When Sb(SO4)(OH)·H2O (P21/c) is calculated with r2SCAN+rVV10, the E_f is -1.32 eV atom⁻¹.